First-principles data

CaAgGe2O6 [C2/c]
functional: HSE06
electronic part of the relative permittivity (εel): 3.83
refractive index: 1.96
n_max − n_min: 0.280
normal-incidence reflectivity from ε∞: 0.105
electronic part of the polarisability (αel): 15.9 Å³ per formula unit

AlCrSe3 [No. 36]
functional: r2SCAN+rVV10
conduction-band effective mass: 0.92 m0

Rb3Np2ZrSe6 [No. 12]
functional: r2SCAN+rVV10
net spin moment: 0.8 μB/atom

CdHgO2 [No. 194]
functional: PBEsol+U
calculated direct gap Eg,dir: 0.440 eV

orthorhombic-I ZrO2 [Pbca], N on O's site, site 8c at 0.0 0.02 0.74
functional: r2SCAN with HSE06 band edges
remark: further charges may be stable
luminescence band width at 300 K for capture of an electron by the defect with charge 0: 0.69 eV

Ti3Ru4Ta [No. 47]
functional: WC
density of electronic states g(E) within roughly 0.2 eV on either side of the Fermi level: 0.470 states/eV per atom

thallium cadmium chloride [No. 62]
functional: r2SCAN+rVV10 and r2SCAN
peak center of the strongest Raman line: 240 cm^-1
percent area of the most intense Raman band: 23
absolute Raman scattering efficiency of the strongest line: 140 ×10⁻⁹ per cm per sr
combined scattering efficiency of all Raman-active modes: 600 ×10⁻⁹ per cm per sr
orientationally averaged clamped-ion permittivity: 3.93

tetragonal GeS2 [I-42d], (112) surface
functional: r2SCAN+rVV10
surface formation energy: 0.6 J m⁻²